VFeCoRh in Pmmm, orthorhombic by r2SCAN (remark: doubtful) -> unit cell volume 49.87 Å³, number of formula units Z 1
KFe2F6 in P-31m, trigonal by r2SCAN+rVV10 -> unit cell volume 137.2 Å³, number of formula units Z 1
ZrTiO4 in P2_1, monoclinic by PET-OMat-S (machine-learned potential) -> unit cell volume 131.9 Å³, number of atoms in the cell 12
cubic perovskite CaHfO3 in Pm-3m, cubic by PBE -> unit cell volume 67.85 Å³, number of atoms in the cell 5